DFT results

When Cs2OsBr2Cl4 (I4/mmm) is calculated with r2SCAN+rVV10, the electric field gradient V$_{zz}$ at Cs is 2.13 ×10²¹ V/m², the Cs-site field-gradient asymmetry parameter is 0.82, the magnitude of e²qQ/h at the Cs site is 0.177 MHz, the highest pure quadrupole resonance frequency of cesium is 0.035 MHz and the electric field gradient V$_{zz}$ at Br is 38.7 ×10²¹ V/m². We ran r²SCAN on Li$_{3}$TaO$_{4}$ (Pmn2$_{1}$) and found that its electric field gradient V$_{zz}$ at Ta is 13.3 ×10²¹ V/m², its Ta-site field-gradient asymmetry parameter is 0.28, its magnitude of e²qQ/h at the Ta site is 1018 MHz and its highest pure quadrupole resonance frequency of tantalum is 216 MHz. When CaYCuTeSe$_{2}$ (Cmcm) is calculated with r2SCAN+rVV10, the electric field gradient V$_{zz}$ at Se is 8.69 ×10²¹ V/m² and the Se-site field-gradient asymmetry parameter is 0.24. When RbPuVF$_{6}$ (Imma) is calculated with r2SCAN+U, the electric field gradient V$_{zz}$ at Rb is -4.57 ×10²¹ V/m², the Rb-site field-gradient asymmetry parameter is 0.23, the magnitude of e²qQ/h at the Rb site is 14.8 MHz, the highest pure quadrupole resonance frequency of rubidium is 7.44 MHz, the electric field gradient V$_{zz}$ at V is 3.77 ×10²¹ V/m² and the V-site field-gradient asymmetry parameter is 0.01.